Computed values

formula & space group & theory & convex hull distance ΔE$_{hull}$ [meV/atom] & cohesive energy per atom [eV atom⁻¹] & D$_{calc}$ [g/cc] & energy of formation including the spin-orbit interaction [eV atom⁻¹] \\
\hline
rhombohedral Ra$_{2}$PCl & R$\bar{3}$m, #166 & r²SCAN+rVV10 & 0.0 & 3.90 & 5.65 & -1.851 \\